Calculated properties

BSe (space group P-3m1) by LDA → conventional cell volume 64.20 Å³, number of atoms in the cell 4, volume per atom 16.05 Å³
InGaAlP3 (space group Imm2, orthorhombic) by PBE → conventional cell volume 271.1 Å³, number of formula units Z 2
Zr2TiS5Se (space group Cm) by r2SCAN+rVV10 → conventional cell volume (Z = 2) 399.9 Å³
AgIn3As2Te2 (space group P-4m2, tetragonal) by HSE06 → conventional cell volume (8 atoms) 249.5 Å³
Mg3BeS4 (space group I-42m, tetragonal) by r2SCAN → conventional cell volume (Z = 2) 325.0 Å³
TaRe (space group Cmmm, orthorhombic) by LDA → conventional cell volume 62.43 Å³, number of formula units Z 2
ordered Na0.5Li0.5PO3 (space group P1, triclinic) by HSE06 → conventional cell volume (10 atoms) 144.0 Å³
AuGaTe2 (space group P3m1, trigonal) by PET-OMat-S (machine-learned potential) → conventional cell volume 127.6 Å³, number of formula units Z 1